- InPt2Mg3Ca2 [#8]: DFT (r2SCAN) volume of the unit cell (Z = 2) 361.0 Å³